DFT results

Ti2AsTe6 in C2/m by r2SCAN+rVV10 => unscreened free-carrier plasma energy ħω_p 2.08 eV, minimum unscreened plasma energy over polarizations 1.26 eV, first (lowest) plasmon energy 17.52 eV, solar absorptance of an opaque sample 54 %, visible light transmission (VLT) through a 10 nm film 39 %, width of the energy range where the principal components of Re ε differ in sign 0.00 eV
Ag7CuAl7BTe16 in No. 3, (12-1) slab by DFT-r2SCAN => γ_surf 0.30 J m⁻²
Ta4GeC2N in No. 187 by DFT-r2SCAN => electric field gradient V_zz at Ge -12.4 ×10²¹ V/m², electric field gradient asymmetry η at the germanium nucleus 0.00, Ge NQCC (absolute value) 58.6 MHz, highest pure quadrupole resonance frequency of germanium 9.77 MHz, electric field gradient V_zz at C 0.30 ×10²¹ V/m², electric field gradient asymmetry η at the carbon nucleus 0.00
Sc3PdAuIn3 in No. 174 by DFT-r2SCAN => width of the energy range where the principal components of Re ε differ in sign 0.00 eV, mean imaginary part of the interband dielectric function from 800 to 2500 nm 40
Y5P4S in No. 87, (110) slab, 12.5 Å thin film by DFT-PBEsol => γ_surf 1.39 J m⁻²
Ta9VO25 in I-4 by DFT-r2SCAN => vib. free energy (50 K) 70 meV per atom, vib. free energy (100 K) 68 meV per atom, vib. free energy (200 K) 59 meV per atom, vib. free energy (298 K) 42 meV per atom, vib. free energy (600 K) -45 meV per atom, vib. free energy (1000 K) -215 meV per atom
CuIrS2 in P21/m, (010) surface, 12.5 Å film by HSE12 => calculated minimum direct band gap 1.462 eV
ScTiMo4 in No. 216, lattice parameters set to ScHfMo4 values by WC => average DOS within approximately ±0.2 eV of the Fermi level 0.831 states/eV per atom
KSnAsS5 in No. 55, at 300 kelvin by r2SCAN+rVV10 => frequency ω at which the normalized cumulative κ_L of 100 nm grains reaches 50% 30 cm^-1, frequency ω at which the normalized cumulative κ_L of 100 nm grains reaches 90% 224 cm^-1
Heusler YPd2Bi by DFT-r2SCAN => Fermi-level density of states 0.27 per eV per atom
Rb2Pb4O7 in No. 2, (001) slab, terminated by Pb over Pb and O, from the bulk band edges by DFT-HSE06 => surface electron affinity 4.06 eV
BaHfSi3O9 in No. 188, Ba-site Er by r2SCAN with HSE06 band edges => ZPL (h⁺ capture at q = 0) 5.27 eV, lattice relaxation energy for hole capture by the 0 charge state 0.90 eV, mean phonon energy of the q → q + 1 hole-capture transition with q = 0 69 meV, lower bound on the Huang–Rhys factor S for hole capture in charge state 0 13.1, classical nonradiative hole-trapping barrier (defect charge 0 before capture) 5.28 eV, emission maximum assuming radiative hole capture by a center of charge 0 4.37 eV